DFT results

| crystal | symmetry | method | result |
|---|---|---|---|
| Al$_3$Hf$_2$ | #43 | r²SCAN, from the optical spectrum | plasma frequency of the conduction electrons 3.43 eV |
| Ca$_5$Te$_3$O$_{14}$ | #64 | DFT (r2SCAN) | density 4.71 g cm⁻³; formation energy with respect to competing phases -7 meV/atom; atomisation energy per atom 4.86 eV atom⁻¹ |
| TaTiN$_2$ | #164 | DFT (PBEsol) | Debye temperature Θ$_D$ from the average sound velocity 689.2 K |
| CuBa$_2$PO | #194 | DFT (r2SCAN) | formation energy per atom -1.6 eV atom⁻¹ |